Simulation summary

HSE06 predicts that Hf₂Mg₂BaO₇ (I4/mmm) has a calculated E_gap of 5.2 eV.
r²SCAN predicts that the (010) face of RuAlO₄ (P2₁/c) (outermost layer 2 O, subsurface AlRu) has an E_surf of 1.4 J/m^2.
r²SCAN gives the (100) face of CaB₄O₇ (Pmn2₁) (outermost layer CaO, subsurface B and, on the other side, outermost layer B, subsurface 2 O) a surface energy γ̄ (mean of top and bottom surfaces) of 1.34 J/m^2, an E − E_VBM of occupied surface states of 0.49 eV, an onset of empty surface states below the bulk CB edge of 2.17 eV and a half the trace of the mean surface stress tensor (tensile positive) of -0.3 N/m.
r²SCAN gives Be₂Zn₂K₂Si₃O₁₁ (Imma) a one-dimensional rms displacement of K atoms at 0 K of 0.061 Å, a one-dimensional rms displacement of Zn atoms at 0 K of 0.043 Å, a one-dimensional rms displacement of Be atoms at 0 K of 0.060 Å, a one-dimensional rms displacement of Si atoms at 0 K of 0.041 Å and a one-dimensional rms displacement of O atoms at 0 K of 0.059 Å.